Simulation summary

* hexagonal ThPd₅ (space group P-62m, hexagonal): r²SCAN formation energy -0.69 eV per atom
* tetragonal YCo₂Ge₂ (space group I4/mmm, tetragonal): GGA-PBEsol volume 15.3 Å³/atom